According to r2SCAN, Gd-155 Mossbauer data on Gd2YN3 (gadolinium yttrium nitride) (space group P-3m1) has an isomer shift δ at the Gd site referred to a source embedded in SmPd3 of 0.42 mm/s, a gadolinium nuclear quadrupole coupling e²Qq of -0.32 mm/s, a Vzz at the Gd nucleus of -0.73 ×10²¹ V/m² and a Gd-site field-gradient asymmetry parameter of 0.00.

At the r2SCAN level, the 155Gd Mössbauer spectrum of Gd2Re3Si5 (space group P4/mnc) shows an isomer shift δ at the Gd site referred to a source embedded in SmPd3 of 0.54 mm/s, a gadolinium nuclear quadrupole coupling e²Qq of 5.70 mm/s, a Vzz at the Gd nucleus of 13.0 ×10²¹ V/m² and a Gd-site field-gradient asymmetry parameter of 0.25.